DFT results

Q: What does GGA-PBEsol give for Al₅P₂As₃ in C2?
A: The cell volume is 436.9 Å³, the number of formula units Z is 2 and the volume per atom is 21.84 Å³.

Task: estimate the PET-OMat (a learned potential that was trained on PBE), at its own relaxed structure and not DFT's result for CeSi in Pnma.
Answer: conventional cell volume 186.2 Å³ and number of atoms in the cell 8

Q: What does PET-OMAD-S (machine-learned potential) give for SnHfO3 in R3m?
A: The unit cell volume (hexagonal axes) is 211.0 Å³, the number of formula units Z is 3 and the volume per atom is 14.07 Å³.

Task: estimate the r²SCAN result for LaY₂Fe₉ in R3̄m.
Answer: unit cell volume (hexagonal axes, Z = 3) 579.7 Å³ and volume per atom 16.10 Å³

Task: estimate the PET-OMAD-S (machine-learned potential) result for TlGaSe₂ in I4/mcm.
Answer: conventional cell volume (16 atoms) 405.0 Å³

Task: estimate the r²SCAN result for In₄PN₂Sb in P4̄m2.
Answer: volume of the unit cell 176.4 Å³, number of formula units Z 1 and volume per atom 22.05 Å³

Task: estimate the r²SCAN result for TaWC₂ in P3m1.
Answer: conventional cell volume (Z = 1) 53.53 Å³ and volume per atom 13.38 Å³

Q: What does PBE+D3(BJ) give for ScI₃ in P3̄1m?
A: The conventional cell volume (Z = 2) is 295.6 Å³ and the volume per atom is 36.95 Å³.

Q: What does GGA-PBE give for ilmenite-type ZnSnO3 in R-3?
A: The cell volume V (hexagonal axes) is 358.0 Å³ and the number of formula units Z is 6.

Q: What does r²SCAN give for Ga₂SbBi in I4̄2d?
A: The unit-cell volume (Z = 4) is 486.0 Å³ and the volume per atom is 30.38 Å³.

Q: What does r²SCAN give for TbLuCu₂O₂Se₂ in P4mm?
A: The conventional cell volume is 128.8 Å³ and the number of atoms in the cell is 8.

Q: What does r²SCAN give for Sr3Cu2Si3 in Cmcm?
A: The unit cell volume (Z = 4) is 762.2 Å³.

Q: What does HSE give for SrCaZnBiAs in P3m1?
A: The cell volume (5 atoms) is 142.4 Å³.

Task: estimate the HSE result for HfTaAl₂ in Cmmm.
Answer: volume of the conventional unit cell 140.5 Å³ and number of formula units Z 2

Task: estimate the GGA-PBEsol result for ScCuS₂ in R3̄m.
Answer: unit cell volume (hexagonal axes) 253.2 Å³ and number of atoms in the cell 12

Q: What does r²SCAN give for La₄Se₃O in Pm3̄m?
A: The volume of the conventional unit cell is 208.8 Å³ and the number of atoms in the cell is 8.

Task: estimate the r2SCAN+U result for CoScZrO₅ in Pbca.
Answer: unit cell volume (64 atoms) 677.1 Å³ and volume per atom 10.58 Å³

Task: estimate the GGA-PBEsol result for CuZnS₂ in P3m1.
Answer: cell volume (4 atoms) 72.36 Å³ and volume per atom 18.09 Å³

Task: estimate the r²SCAN result for GdAu in Pm-3m.
Answer: cell volume V (2 atoms) 47.42 Å³ and volume per atom 23.71 Å³

Q: What does r²SCAN give for CuIn₃P₂Te₂ in P4̄m2?
A: The unit cell volume (8 atoms) is 223.2 Å³.

Q: What does optB86b-vdW give for IrSn₂ in Fm3̄m?
A: The unit cell volume (12 atoms) is 261.7 Å³ and the volume per atom is 21.81 Å³.

Task: estimate the HSE result for KMnCl₃ in P4/mbm (remark: not the ground state).
Answer: conventional cell volume (Z = 2) 252.8 Å³

Q: What does r²SCAN give for MgPtCu4 in F-43m?
A: The unit-cell volume is 313.7 Å³ and the number of formula units Z is 4.

Task: estimate the DFT-LDA result for CdNiCl₄ in C2/m.
Answer: cell volume V (12 atoms) 241.4 Å³

Task: estimate the r2SCAN+D3(BJ)-ATM result for SrGa₂S₄ in I422.
Answer: unit cell volume 326.9 Å³ and number of formula units Z 2

Task: estimate the optB88-vdW result for In2PAs in P-4m2.
Answer: conventional cell volume 113.2 Å³ and number of atoms in the cell 4

Q: What does DFT-LDA give for Ba4Se3S in Pm-3m?
A: The unit cell volume is 269.4 Å³, the number of formula units Z is 1 and the volume per atom is 33.67 Å³.

Task: estimate the MACE-MPA-0+D3(BJ) (machine-learned potential) result for MoSeTe in P6̄m2.
Answer: unit cell volume 133.6 Å³ and number of formula units Z 2

Task: estimate the GGA-PBE result for Li₄LaMg₄Al₄ in I4/mmm.
Answer: conventional cell volume (26 atoms) 520.3 Å³

Task: estimate the GGA-PBE result for Heusler Pd2HfAl in Fm-3m.
Answer: volume of the conventional unit cell 266.2 Å³, number of atoms in the cell 16 and volume per atom 16.64 Å³

Task: estimate the rVV10 result for InGa₃Se₃S in Pm.
Answer: unit cell volume 417.4 Å³ and number of formula units Z 2

Task: estimate the EAM (force field) result for hcp Ag in P63/mmc.
Answer: unit cell volume 34.20 Å³, number of atoms in the cell 2 and volume per atom 17.10 Å³